Formula & Space group & Method & Result \\
\hline
Ir2 Rh1 Te8 & P-1, no. 2 & DFT-PBEsol & cell volume 263.2 Å³; number of formula units Z 1 \\
Al6 Gd1 Y2 Zn6 & Fmmm, no. 69 & DFT-PBEsol & unit cell volume 1075 Å³; number of atoms in the cell 60 \\
B1 C1 Ta2 & P-6m2, no. 187 & DFT-PBEsol & volume of the unit cell 53.87 Å³; number of formula units Z 1 \\
B1 hafnium mononitride & - & DFT-PBEsol & unit cell volume 90.51 Å³; number of formula units Z 4 \\